Calculated properties

According to r²SCAN, rhombohedral CaIn(BO<sub>3</sub>)<sub>2</sub> [R-3] has an absorption of a small sphere in water (400 to 700 nm) of 5.7 μm²/μm³ and an absorption of a small sphere in water (700 to 1350 nm) of 8.7 μm²/μm³.
At the HSE level, monoclinic Ba<sub>2</sub>PtRhO<sub>6</sub> [C2/m] shows a calculated band gap of 0.33 eV.